Computed values

a learned potential, on a structure that it relaxed and DFT didn't predicts that intermetallic Nb2V (space group I4/mmm) (partner: MgO(001), face: (0 0 1)) has a Wad on MgO(001) (MLIP energies and relaxed geometry, no DFT relaxation) of 0.45 J/m², a wetting ratio Wad/2γ with MgO(001) (ML potential at its own optimized geometry, not DFT-optimized) of 0.090 and a MLIP-predicted interfacial energy γ with MgO(001) for a geometry optimized by the MLIP rather than DFT of 3.33 J/m².